Formula & Symmetry & Case & Theory & Deformation potential constant E$_1$ for electrons [eV] \\
\hline
CaCdZnSb$_2$ & #156 & temperature: 300, bands: hse06, carriers: electrons, doping: 19 & strained cells' levels (r2SCAN, without spin-orbit coupling) & 5.9 \\
CuAuInAlTe$_4$ & #82 & temperature: 600, bands: hse06, carriers: electrons, doping: 19 & strained cells' levels (r2SCAN, without spin-orbit coupling) & 5.5 \\
ordered Rb$_{0.5}$Na$_{0.5}$AlBiSb$_3$ & #31 & temperature: 600, bands: hse06, carriers: electrons, doping: 19 & strained cells' levels (r2SCAN, without spin-orbit coupling) & 2.8 \\
Cd$_3$Se$_2$S & #36 & - & strained cells' levels (r2SCAN, without spin-orbit coupling) & 4.2 \\
KHf$_2$SbS$_6$ & #12 & temperature: 600, bands: hse06, carriers: electrons, doping: 21 & strained cells' levels (r2SCAN, without spin-orbit coupling) & 1.8 \\